Simulation summary

When the calcium molybdenum oxide CaMo2O4 [Pnma] is calculated with r2SCAN+U, the 11 component of the elastic stiffness tensor in Voigt notation is 265 GPa, the 12 component of the elastic stiffness tensor in Voigt notation is 102 GPa, the 13 component of the elastic stiffness tensor in Voigt notation is 113 GPa, the 22 component of the elastic stiffness tensor in Voigt notation is 252 GPa, the 23 component of the elastic stiffness tensor in Voigt notation is 127 GPa and the 33 component of the elastic stiffness tensor in Voigt notation is 314 GPa.